Calculated properties

We ran PET-OMAD-S (machine-learned potential) on AlB₂N₃ in #44 (-0.5% [010] uniaxial strain) and found that its average lattice thermal conductivity at 300 K is 136.0 W/m-K and its Tr(κ_L)/3 at 300 K with zero isotopic mass variance is 144.0 W/m-K.
When TiSi3C4 in P3m1 (at 5 GPa) is calculated with PET-OMAD-S (machine-learned potential), the average lattice thermal conductivity at 300 K is 138.5 W/m-K, the phonon thermal conductivity perpendicular to the c-axis at 300 K is 177.4 W/m-K, the lattice thermal conductivity κ_L along c at 300 K is 60.51 W/m-K and the Tr(κ_L)/3 at 300 K with zero isotopic mass variance is 156.7 W/m-K.
When beta-Ga₂O₃ in #12 is calculated with r2SCAN meta-GGA, the average lattice thermal conductivity at 300 K is 18.19 W/m-K and the Tr(κ_L)/3 at 300 K with zero isotopic mass variance is 18.38 W/m-K. In experiments on it, the thermal conductivity is 21 W/(m K) (β).
We ran r2SCAN meta-GGA on LiNbIrIn in #216 and found that its average lattice thermal conductivity at 300 K is 10.51 W/m-K and its Tr(κ_L)/3 at 300 K with zero isotopic mass variance is 10.57 W/m-K.
We ran PET-OMat-S (machine-learned potential) on ordered Mg₀.₂₅Zn₀.₇₅S in #38 and found that its average lattice thermal conductivity at 300 K is 9.196 W/m-K and its Tr(κ_L)/3 at 300 K with zero isotopic mass variance is 9.446 W/m-K.
When AlBAs₂ in #115 (-1% biaxial strain parallel to (100)) is calculated with PET-OMAD-S (machine-learned potential), the average lattice thermal conductivity at 300 K is 36.24 W/m-K, the phonon thermal conductivity perpendicular to the c-axis at 300 K is 45.12 W/m-K, the lattice thermal conductivity κ_L along c at 300 K is 18.49 W/m-K and the Tr(κ_L)/3 at 300 K with zero isotopic mass variance is 36.98 W/m-K.
When AgAuAl2O4 in P-6m2 (at 5 GPa) is calculated with PET-MAD-S 1.6 (machine-learned potential), the average lattice thermal conductivity at 300 K is 46.91 W/m-K, the phonon thermal conductivity perpendicular to the c-axis at 300 K is 55.28 W/m-K, the lattice thermal conductivity κ_L along c at 300 K is 30.15 W/m-K and the Tr(κ_L)/3 at 300 K with zero isotopic mass variance is 47.30 W/m-K.
When anatase TiO2 in I41/amd is calculated with DFT (PBEsol), the average lattice thermal conductivity at 300 K is 9.997 W/m-K and the Tr(κ_L)/3 at 300 K with zero isotopic mass variance is 10.03 W/m-K. As measured, TiO2 (anatase, I41/amd) has a thermal conductivity of 5.7 W/(m K) (300 nm polycrystalline sputtered film, through-thickness, electrical conductivity below 3 S/m, pulsed light heating thermoreflectance).